ordered Ba0.5Sr0.5TiO3 [No. 123] was studied in DFT (LDA), where its unit cell volume (10 atoms) equals 118.6 Å³.

ordered ZnSn0.5Si0.5As2 [No. 1] was studied in DFT-PBEsol, where its volume of the unit cell (16 atoms) equals 372.6 Å³ and its volume per atom equals 23.29 Å³.